Calculated properties

1. V2CuSi (P4/mmm): revTPSS (remark: doubtful) mean Fermi velocity ⟨v_F⟩ 3.702 10⁵ m/s
2. AuCuIn2 (Amm2): DFT (PBEsol) (remark: doubtful) mean Fermi velocity ⟨v_F⟩ 10.13 10⁵ m/s
3. Zr2MgAl (Cmmm): WC (remark: doubtful) mean Fermi velocity ⟨v_F⟩ 3.130 10⁵ m/s
4. Ga2SbY (P4/mmm): DFT (PBEsol) (remark: doubtful) mean Fermi velocity ⟨v_F⟩ 7.002 10⁵ m/s